Calculated properties

| Formula | Space group | Method | Result |
|---|---|---|---|
| C₁₄H₈O₂ | P2₁/c | r2SCAN+rVV10 | energy above hull 253 meV/atom; cohesive energy 5.58 eV/atom; density 1.58 g/cm³ |
| YWN₃ | C2/m | DFT-r2SCAN | energy above hull 75 meV/atom; cohesive energy 6.44 eV/atom; density 7.25 g/cm³; formation energy with spin-orbit coupling -1.137 eV/atom |
| Na₂LiInI₆ | R3 | r2SCAN+rVV10 | energy above hull 19 meV/atom; cohesive energy 2.61 eV/atom; density 4.34 g/cm³; formation energy with spin-orbit coupling -1.077 eV/atom |
| HgAl₂O₄ | I4̄ | DFT-r2SCAN | energy above hull 101 meV/atom; cohesive energy 5.09 eV/atom; density 5.51 g/cm³; formation energy with spin-orbit coupling -2.375 eV/atom |
| UI₂Cl | Cmcm | r2SCAN+rVV10 | energy above hull 16 meV/atom; cohesive energy 4.16 eV/atom; density 6.26 g/cm³; formation energy with spin-orbit coupling -1.548 eV/atom |
| CsLaGe₂Br₈ | P1̄ | r2SCAN+rVV10 | energy above hull 104 meV/atom; cohesive energy 3.40 eV/atom; density 3.94 g/cm³ |
| Bi₆TeO₁₂ | R3̄ | r2SCAN+rVV10 | energy above hull 17 meV/atom; cohesive energy 4.08 eV/atom; density 8.96 g/cm³; formation energy with spin-orbit coupling -1.192 eV/atom |
| SrBiF₅ | Pbcm | DFT-r2SCAN | energy above hull 34 meV/atom; cohesive energy 4.50 eV/atom; density 6.02 g/cm³; formation energy with spin-orbit coupling -3.213 eV/atom |